compound	space group	system	method	percentage ratio of third-order to harmonic forces under classical thermal sampling	four-phonon scattering as a percentage of all scattering of heat-carrying phonons	percentage contribution of tunneling to thermal conductivity
CrLaOS<sub>2</sub>	Pnma, No. 62	T = 600 K	r2SCAN meta-GGA	20	7	6
NaAl(PO4)F	C2/c	at 600 K	r2SCAN meta-GGA	18	22	28
ottemannite Sn<sub>2</sub>S<sub>3</sub>	-	T = 600 K	r²SCAN+rVV10	23	17	19
CrCoF<sub>6</sub>	P-1, No. 2	T = 600 K	r²SCAN+U	27	14	14
ZrMn<sub>3</sub>Ba<sub>4</sub>O<sub>12</sub>	R-3m, No. 166	T = 300 K	r²SCAN+U	14	7	7
Al<sub>3</sub>InSb<sub>4</sub>	P-43m, No. 215	T = 600 K	r²SCAN+rVV10	24	26	1
inverse perovskite InSc<sub>3</sub>N	-	T = 600 K	r2SCAN meta-GGA	16	13	2
VPt<sub>2</sub>S<sub>6</sub>	P-1, No. 2	T = 300 K	r²SCAN+rVV10	16	6	11
V<sub>3</sub>NiO<sub>8</sub>	P1, No. 1	T = 300 K	r²SCAN+U	15	7	12
K2CuNbS4	Fddd	at 300 K	r²SCAN+rVV10	20	18	20
Ba3SmInS6	R-3c	at 300 K	r²SCAN+rVV10	18	4	12
Tl<sub>6</sub>TeO<sub>12</sub>	R-3, No. 148	T = 600 K	r2SCAN meta-GGA	23	19	33
ScPrO<sub>3</sub>	Pnma, No. 62	T = 300 K	r2SCAN meta-GGA	14	8	7
NpNa<sub>4</sub>O<sub>5</sub>	I4/m, No. 87	T = 600 K	r2SCAN meta-GGA	22	24	15
Fe<sub>2</sub>RbS<sub>3</sub>	Cmcm, No. 63	T = 300 K	r2SCAN meta-GGA	21	20	9
CdAg<sub>2</sub>GeS<sub>4</sub>	I-42m, No. 121	T = 300 K	r2SCAN meta-GGA	22	35	22